Simulation summary

r²SCAN predicts that the ScNi2Ga/β-Ga2O3(100) interface has an interfacial energy of -3.38 J/m2. r²SCAN gives the Rh2Sb/Ge(110) interface an interfacial energy of -0.01 J/m2. r²SCAN predicts that the V3Si/diamond(110) interface has an interfacial energy of 3.13 J/m2. r²SCAN gives TaB2 on H-terminated diamond(001) an interfacial energy of 2.41 J/m2. r²SCAN gives the TiPdGe/GaN(10-10) interface an interfacial energy of 0.77 J/m2. r²SCAN predicts that W on In2AsP(001) has an interfacial energy of 1.43 J/m2. r²SCAN gives the Mg/GaAs(100) interface an interfacial energy of -0.124 J/m2. r²SCAN gives the ZrSi2/Si(110) interface, with S segregation an interfacial energy of 0.77 J/m2. r²SCAN predicts that the PdSb2/3C-SiC(110) interface has an interfacial energy of 2.16 J/m2. r²SCAN predicts that the Ni3Si/Si(110) interface has an interfacial energy of 0.649 J/m2. r²SCAN predicts that the LaPt5/AlP(001) interface has an interfacial energy of 0.41 J/m2. r²SCAN predicts that the ZrB12/GaN(10-10) interface has an interfacial energy of 1.78 J/m2.